{"compound": "Cu2Al2Te3Se", "space_group": "No. 5", "method": "HSE06 with spin-orbit coupling", "excess of the least direct gap over the band gap by HSE06 with spin-orbit coupling [eV]": 0.00, "narrowing of HSE06's band gap by spin-orbit coupling [eV]": 0.16}